Simulation summary

DFT-HSE06 gives orthorhombic BaGa2Te4 (Cccm) a volume of the unit cell of 1007 Å³ and a number of formula units Z of 4.
DFT-r2SCAN predicts that cubic MnCu2Zn (F-43m) has a volume of the unit cell (16 atoms) of 203.5 Å³.
PET-OMat-S (machine-learned potential) predicts that monoclinic SnSi4GeC4 (Cm) has a volume of the unit cell of 265.7 Å³ and a number of atoms in the cell of 20.
r²SCAN+D4 gives As4S7 (P1) a volume of the unit cell (Z = 1) of 330.0 Å³ and a volume per atom of 30.00 Å³.
SCAN gives wurtsalt ZnZrN2 (P3m1) a volume of the unit cell of 48.96 Å³ and a number of formula units Z of 1.
rVV10 predicts that ZnMnO2F2 (Cmmm) has a volume of the unit cell (12 atoms) of 137.1 Å³.
DFT-r2SCAN predicts that orthorhombic GeTeSe (I2_12_12_1) has a volume of the unit cell of 386.6 Å³ and a number of atoms in the cell of 12.
DFT-PBEsol predicts that trigonal Co2AgCu2In (P3m1) has a volume of the unit cell of 79.94 Å³ and a number of formula units Z of 1.